{"compound": "HfCo2Pd", "space_group": "P4/mmm", "method": "DFT (r2SCAN)", "density [g/cm³]": 12}
{"compound": "RuZnLa2O6", "space_group": "R-3", "method": "DFT (r2SCAN)", "highest phonon frequency [cm-1]": 688, "mean phonon frequency [cm-1]": 289, "Debye temperature of the mean phonon frequency [K]": 554, "widest phonon gap [cm-1]": 15, "zero point energy [meV/atom]": 53.8, "isochoric specific heat at 298 K [J/(g K)]": 0.382}
{"compound": "Sn2MoS2Se4", "space_group": "P3m1", "system": "under 4.5 GPa pressure", "method": "r2SCAN+rVV10", "change in volume [%]": -9.072}
{"compound": "PtO2/PdS2 bilayer", "method": "HSE06 with r2SCAN's spin-orbit shift", "calculated lower sheet's gap [eV]": 2.21, "calculated upper sheet's gap [eV]": 3.43}
{"compound": "rhombohedral arsenic", "system": "(0001) facet, outermost layer As, subsurface As", "experiment": "As (R-3m): work function = 4.72 eV (photoelectric)", "method": "r2SCAN+rVV10", "work function [eV]": 4.45}
{"compound": "TlVSbI6", "space_group": "P312", "method": "r2SCAN+U+rVV10 shifted to the HSE06 gap", "refractive index at long wavelengths": 2.44, "electronic permittivity": 5.93, "refractive index at 589 nm": 2.71, "birefringence at long wavelengths": 0.051, "birefringence at 589 nm": 0.073, "onset of direct absorption at 1 per μm [eV]": 2.56}
{"compound": "Au6ScY", "space_group": "C2/m", "method": "DFT (r2SCAN)", "resistivity times mean free path along worst axis [×10⁻¹⁶ Ω m²]": 15.1}
{"compound": "CuRa2PoO6", "space_group": "I4/mmm", "method": "hybrid DFT (HSE06)", "sizes of the largest moments within atomic spheres (Cu) [μB]": 0.72}
{"compound": "Ga2Zn4Sc", "space_group": "Cmmm", "method": "DFT (r2SCAN)", "wavelength (dip in reflectance) [nm]": 650, "reflectance (dip in reflectance) [%]": 59}
{"compound": "LuTeCl", "space_group": "Pmmn", "method": "r2SCAN with spin–orbit coupling", "valence spin splitting [meV]": 0.00, "valence spin splitting coefficient α [eV Å]": 0.00, "conduction spin splitting [meV]": 0.00, "conduction spin splitting coefficient α [eV Å]": 0.00}
{"compound": "Sr6IrPd", "space_group": "C2/m", "method": "r2SCAN+rVV10", "interband ε2 (3 eV)": 5.0, "interband ε2 (5 eV)": 2.1}
{"compound": "InAu3Pd2", "space_group": "Fddd", "system": "Ga_In, 16.7% Ga doping", "method": "DFT (r2SCAN)", "density of states within about 0.4 eV of the Fermi level [states/eV per atom]": 0.321}